Computed values

K4HF3 (space group Pm-3m) by DFT-HSE06 -> unit cell volume 160.1 Å³, number of atoms in the cell 8
Y6AgGa5 (space group Cmmm) by DFT-r2SCAN -> unit cell volume 551.0 Å³, number of atoms in the cell 24
Fe3Zr2Sc (space group P4/mmm) by DFT-r2SCAN -> unit cell volume (6 atoms) 98.10 Å³
TiHgO3 (space group P-1) by DFT-r2SCAN -> unit cell volume (10 atoms) 129.7 Å³
ordered In0.25Ga0.5Al0.25Sb0.5As0.5 (space group Amm2) by r2SCAN-L -> unit cell volume 437.4 Å³, number of atoms in the cell 16, volume per atom 27.34 Å³
Nb2MgC (space group Cm) by PET-OMAD-S (machine-learned potential) -> unit cell volume (Z = 2) 124.5 Å³
PbHSeBr (space group P63mc) by SevenNet-l3i5 (machine-learned potential) -> unit cell volume 236.1 Å³, number of formula units Z 2
VCrCuO7 (space group P1) by r2SCAN+U -> unit cell volume 133.3 Å³, number of atoms in the cell 10, volume per atom 13.33 Å³
SnGaBa2 (space group Amm2) by DFT-r2SCAN -> unit cell volume (Z = 2) 303.8 Å³
Cr3W2Si (space group Amm2) by DFT-HSE06 -> unit cell volume (12 atoms) 154.9 Å³
ZnCu2 (space group Cmcm) by DFT-PBEsol -> unit cell volume 144.6 Å³, number of atoms in the cell 12
HfGeZrTiO8 (space group P2) by SevenNet-l3i5 (machine-learned potential) -> unit cell volume 154.4 Å³, number of formula units Z 1
La6IrIn2 (space group P-62m) by DFT-PBEsol -> unit cell volume 267.8 Å³, number of atoms in the cell 9
LaGd2In3 (space group P4/mmm) by DFT-PBEsol -> unit cell volume 159.9 Å³, number of atoms in the cell 6
BiBr3 (space group Cmcm) by HSE06+D3 -> unit cell volume (Z = 4) 454.7 Å³, volume per atom 28.42 Å³
ZnPbSTe (space group P4/mmm) by PET-MAD-S 1.6 (machine-learned potential) -> unit cell volume (4 atoms) 103.6 Å³
AlBN2 (space group Amm2) by rVV10 -> unit cell volume (24 atoms) 267.0 Å³
BaAs2P (space group C2/m) by r2SCAN0 -> unit cell volume (16 atoms) 428.0 Å³
IrRu (space group P4/mmm) by revPBE -> unit cell volume 28.48 Å³, number of formula units Z 1, volume per atom 14.24 Å³
ordered Zn0.5Cd0.5Te (space group P-4m2) by PET-OMAD-S (machine-learned potential) -> unit cell volume 124.1 Å³, number of atoms in the cell 4
Fe2Co5Ni2Pd3 (space group C2/m) by EAM (force field) -> unit cell volume 294.3 Å³, number of formula units Z 2
CoScAs (space group Pnma) by DFT-PBE -> unit cell volume (12 atoms) 181.6 Å³
BiKF4 (space group Cmmm) by DFT-PBEsol -> unit cell volume (Z = 2) 244.4 Å³
Tc2BiNaO6 (space group R32) by DFT-HSE06 -> unit cell volume (hexagonal axes) 351.0 Å³, number of atoms in the cell 30